[r2SCAN+U] K3SrCe2O6 (C2/m): conventional cell volume = 424.3 Å³, number of atoms in the cell = 24, volume per atom = 17.68 Å³
[r²SCAN] monoclinic CuNbO3 (C2/m, No. 12): conventional cell volume = 576.4 Å³, number of atoms in the cell = 40
[r2SCAN+rVV10] LiGdHg30Se8S24 (Cm): conventional cell volume = 3327 Å³, number of atoms in the cell = 128
[r²SCAN] monoclinic Sc2GaS (C2/m, No. 12): conventional cell volume = 153.4 Å³, number of formula units Z = 2, volume per atom = 19.17 Å³
[HSE06] cubic Pb4GeSn3 (P-43m, No. 215): conventional cell volume = 293.9 Å³, number of formula units Z = 1
[r²SCAN] rhombohedral Sr2CaGa2 (R-3m, No. 166): conventional cell volume (hexagonal axes, Z = 3) = 458.0 Å³
[r2SCAN+D4] rhombohedral Li2WO4 (R-3, No. 148): conventional cell volume (hexagonal axes) = 1705 Å³, number of atoms in the cell = 126
[r²SCAN] orthorhombic TiRh2 (Cmmm, No. 65): conventional cell volume (12 atoms) = 170.8 Å³, volume per atom = 14.23 Å³
[GGA-PBE] orthorhombic K2O2 (Cmce, No. 64): conventional cell volume (16 atoms) = 315.4 Å³, volume per atom = 19.71 Å³
[r²SCAN] orthorhombic ordered Mg0.5Zn0.25Hg0.25Te (Aem2, No. 39): conventional cell volume (32 atoms) = 1049 Å³
[GGA-PBE] orthorhombic ordered W0.5Mo0.5 (Imma, No. 74): conventional cell volume (8 atoms) = 127.6 Å³, volume per atom = 15.96 Å³
[PBEsol+D3(BJ)] rhombohedral Al2Se3 (R3, No. 146): conventional cell volume (hexagonal axes) = 697.6 Å³, number of formula units Z = 6, volume per atom = 23.25 Å³
[EAM (force field)] triclinic FeCo3Ni2 (P-1, No. 2): conventional cell volume (12 atoms) = 133.4 Å³, volume per atom = 11.11 Å³
[GGA-PBE] hexagonal PrCo3Ga2 (P6/mmm, No. 191): conventional cell volume = 279.0 Å³, number of formula units Z = 3
[PET-OMat-S+D3(BJ) (machine-learned potential)] trigonal ordered Si0.5Ge0.5 (P3m1, No. 156): conventional cell volume = 255.6 Å³, number of atoms in the cell = 12
[r²SCAN] orthorhombic LaLu3As4 (Cmmm, No. 65): conventional cell volume (16 atoms) = 394.8 Å³